Co6 Ge1 Sc12 (Im-3, cubic) / r²SCAN / Fermi-level density of states: 0.41 per eV per atom
Fe2 Sc3 Si4 (C2/m, monoclinic) / r²SCAN (remark: metallic, and in good metals electrons carry most of the heat) / bulk-to-shear modulus ratio: 1.43 / compressional wave velocity: 7.14 km s⁻¹ / transverse speed of sound: 4.30 km s⁻¹ / Debye sound velocity vD: 4.75 km s⁻¹ / Debye temperature θD: 565 K / theoretical minimum κL: 1.4 W/m·K